cubic AlP(110) with an orthorhombic YFeO₃(001) overlayer was studied in r²SCAN+rVV10, where its work of separation equals 2.00 J/m², its shortest distance across equals 1.80 Å and its interface dipole equals -1.68 eV.
Within r²SCAN+rVV10, tetragonal HfO₂(101) with a monoclinic TaSe₃(101̄) overlayer (remark: this method failed a lab check: work of separation) is found to have a work of separation of 0.322 J/m².